## trigonal ZnCdMg<sub>2</sub>S<sub>4</sub> [P3m1, #156], P3m1 configuration, 10% heteroatomic pairs
r²SCAN results
energy relative to the P3m1 order with 20% unlike pairs: -0.068 meV/atom